Simulation summary

Within PBEsol, NbIrCu₄ (No. 216) is found to have a bulk modulus B of 228 GPa.

Within r2SCAN, CaZnOTe (No. 186) is found to have an average volume per atom of 21.5 Å³ per atom.

Sb₄Se₃ (No. 166) was studied in HSE06+D3(BJ), where its DOS near EF (about ±0.4 eV) equals 0.075 states/eV per atom.

ordered NaBa₀.₅Sr₀.₂₅Ca₀.₂₅Bi (No. 12) was studied in r2SCAN+SOC (remark: doubtful: it includes the strain energy of another functional's geometry), where its enthalpy of formation equals -0.86 eV/atom.

Within r2SCAN, Ti5VIr6 (Immm) is found to have an enthalpy of formation of -0.92 eV/atom.

Within r2SCAN+U+rVV10 shifted to the HSE06 gap, Cs8Ni3O8 (C2/m) is found to have a n(0) of 1.81, an electronic part of the relative permittivity (εel) of 3.29, a refractive index at 589 nm of 1.89, a static electronic birefringence of 0.224, a birefringence at 589 nm of 0.305 and an optical absorption edge at 1 μm⁻¹ (direct transitions only) of 2.67 eV.

C24H24CoN6O4 (P-1) was studied in r2SCAN+rVV10, where its elastic stiffness C44 equals 14.2 GPa, its elastic stiffness C55 equals 11.1 GPa, its elastic stiffness C66 equals 13.3 GPa, its elastic stiffness C14 equals 0.4 GPa, its elastic stiffness C15 equals 0.7 GPa and its elastic stiffness C16 equals 10.1 GPa.

Ni5Ga (C2/m) was studied in r2SCAN, where its electronic DOS at the Fermi energy equals 0.88 per eV per atom.

ordered Zn₀.₇₅Cd₀.₂₅CN₂ (No. 166) was studied in PBEsol, where its static relative permittivity equals 17.0.

Ti₃RhC₂ (No. 194) was studied in r2SCAN, where its bulk modulus B equals 221 GPa.

Within r2SCAN+rVV10 and r2SCAN, Sr₂SiSe₄ (No. 40) is found to have an elastic stiffness C44 of 19.2 GPa, an elastic stiffness C55 of 18.3 GPa and an elastic stiffness C66 of 18.0 GPa.

Within r2SCAN, ordered Mg₀.₅Zn₁.₅Pt (No. 191) is found to have an unscreened intraband plasma energy of 5.33 eV, a lowest of the three principal unscreened plasma energies of 4.10 eV, a lowest plasmon frequency of 13.71 eV, a plasmonic quality factor −ε1/ε2 at 633 nm of 0.69, an absorptance averaged over the solar spectrum in the opaque limit of 32 % and a daylight transmission at 10 nm thickness of 33 %.

Within r2SCAN, CaHg2TeO6 (R-3) is found to have a calculated direct band gap with SOC of 1.22 eV.

Within r2SCAN, CuNb₃O₈ (No. 14) is found to have an a-axis lattice thermal conductivity at 300 K (r2SCAN, phonon BTE) of 1.90 W/(m K), a lattice thermal conductivity along the b axis at 300 K (BTE, r2SCAN) of 2.55 W/(m K), a lattice thermal conductivity along [001] at 300 K obtained by solving the BTE with r2SCAN force constants of 1.68 W/(m K), a MFP below which phonons contribute 50% of κ_lat at 300 K (r²SCAN, BTE) of 16.5 nm, an isotropic average of the lattice thermal conductivity tensor at 300 K without isotopic disorder (phonon Boltzmann equation, r2SCAN meta-GGA) of 2.01 W/(m K) and a Γ_4ph/Γ_total of heat-carrying phonons at 300 K (r2SCAN, BTE) of 11.1 %.

Within r2SCAN+U, Mn₅Fe₄O₁₂ (No. 2) is found to have a ⟨V_Bader⟩(Mn) of 10.2 Å^3, a ⟨V_Bader⟩(Fe) of 7.7 Å^3 and a ⟨V_Bader⟩(O) of 12.7 Å^3.

Cr3C2 (Cmcm) was studied in r2SCAN, where its total magnetic moment per atom equals 0.00 μB per atom.

ordered Ba₀.₇₅Sr₀.₂₅Po (No. 65) was studied in r2SCAN+rVV10, where its electron effective mass along b equals 0.37 m_e, its electron effective mass me* along the a direction equals 0.38 m_e and its electron mass parallel to the c-axis equals 0.38 m_e.

Within r2SCAN, ordered Rb₀.₅K₁.₅TeO₃ (No. 147) is found to have a density of states effective mass for electrons of 1.8 m_e, a conduction band effective density of states Nc at 300 K of 6.3e+19 per cm³, an energy separation to the next conduction band of 0.76 eV, an effective hole mass of 4.2 m_e, a hole DOS effective mass of 3.8 m_e and a NV (300 K) of 1.8e+20 per cm³.

Within r2SCAN, Ni3RuB2 (C2/m) is found to have an EFG tensor eigenvalue Vzz for Ru of -2.05 ×10²¹ V/m², a quadrupole asymmetry parameter for ruthenium of 0.73, an unsigned quadrupole coupling constant (QCC) of Ru of 22.8 MHz and a highest Ru NQR frequency of 6.29 MHz.

MgHg2Zn2Se5 (I-4m2) was studied in HISS, where its calculated smallest direct gap equals 1.487 eV.

Within r2SCAN+U, Ag2Mn3Cl8 (R-3m) is found to have a density of states effective mass for electrons of 0.40 m_e, a conduction band effective density of states Nc at 300 K of 6.4e+18 per cm³, a gap to the next-higher conduction band in the same spin channel of 0.18 eV, an effective hole mass of 4.0 m_e, a hole DOS effective mass of 5.1 m_e and a NV (300 K) of 2.9e+20 per cm³.

YPd₃S₄ (No. 223) was studied in r2SCAN, where its unscreened intraband plasma energy equals 2.53 eV, its lowest plasmon frequency equals 19.57 eV, its absorptance averaged over the solar spectrum in the opaque limit equals 62 %, its daylight transmission at 10 nm thickness equals 35 % and its avg. Im ε_inter for λ from 800 to 2500 nm equals 7.4.

BiAuS2 (Cm) was studied in r2SCAN+rVV10, where its average electron effective mass equals 0.30 m_e.

Within r2SCAN+rVV10, RhPoCl (No. 12) is found to have an unsigned quadrupole coupling constant (QCC) of Cl of 6.60 MHz and a highest Cl NQR frequency of 3.59 MHz.

WRuGe₂ (No. 225) was studied in r2SCAN, where its DOS near EF (about ±0.4 eV) equals 1.052 states/eV per atom.

Nb3WMn4 (Pmmm) was studied in r2SCAN, where its calculated VBM–CBM gap equals 0.00 eV.

Within r2SCAN, Y2GaAs (Cmcm) is found to have a shear modulus of elasticity of 49.3 GPa, an E-modulus of 121 GPa, a Poisson ratio (ν) of 0.23, a density of 5.46 g cm⁻³, a bulk modulus B of 74.7 GPa and an elastic anisotropy (universal index) of 0.34.

TbBr (R-3m) was studied in r2SCAN+rVV10 (remark: 4f moments left out), where its total magnetic moment per atom equals 0.00 μB per atom.

Calcium on the titanium site in Ca₂TiO₄ (No. 62) was studied in r2SCAN with HSE06 band edges (remark: further charges may be stable), where its (2-/-) level relative to the valence band maximum equals 2.84 eV and its (2-/-) level's depth below the conduction band minimum equals 2.99 eV.

Within r2SCAN, ScZr₂As₂ (No. 127) is found to have an orbital-resolved DOS at EF for Sc 3d (eV⁻¹ per Sc atom) of 0.70, an orbital-resolved DOS at EF for Zr 4d (eV⁻¹ per Zr atom) of 0.59, an orbital-resolved DOS at EF for As 4s (eV⁻¹ per As atom) of 0.007 and an orbital-resolved DOS at EF for As 4p (eV⁻¹ per As atom) of 0.036.

ordered CsI₀.₆₂₅Br₀.₃₇₅ (No. 166) was studied in r2SCAN+rVV10, where its energy above the convex hull equals 47 meV atom⁻¹, its cohesive energy equals 2.97 eV/atom, its density equals 3.80 g cm⁻³ and its DFT+SOC formation energy equals -1.843 eV/atom.

AgCd₂GaTe₄ (No. 121) was studied in HSE06, where its calculated minimum vertical gap between the valence and conduction bands equals 1.41 eV.